Calculated properties

Within r2SCAN+rVV10 with HSE06 band edges, interstitial Cu in Te (R-3) (in the growth that favours it most) (remark: further charges may be stable) is found to have a defect formation enthalpy with the Fermi energy at midgap of 0.66 eV. Y2Ni2O7 (Fd-3m) (at 600 K) was studied in r2SCAN+U, where its median heat-carrier MFP equals 35 nm, its median velocity of the phonons responsible for heat conduction equals 4.1 km s⁻¹ and its median phonon scattering time for heat-carrying modes equals 5.7 ps. monoclinic C16H14CdN4O2Se2 (P21/c) was studied in r2SCAN+rVV10, where its ratio of bulk modulus to shear modulus equals 2.29, its longitudinal elastic wave velocity (vl) equals 2.97 km s⁻¹, its speed of sound (transverse waves) equals 1.56 km s⁻¹, its Debye sound velocity vD equals 1.74 km s⁻¹, its Debye temperature equals 230 K and its κph,min equals 0.66 W/m·K. Within r²SCAN, cubic Ag2Na (Fd-3m) is found to have a plasma frequency of 6.1 eV, an rms Fermi velocity of 1.04 ×10⁶ m/s, a density of states at the Fermi level for both spins of 0.27 per eV per atom, a λep of 0.21, an electron-phonon coupling parameter for transport of 0.19 and a phonon energy ħω where cumulative λtr(ω) reaches λtr/2 of 9.2 meV.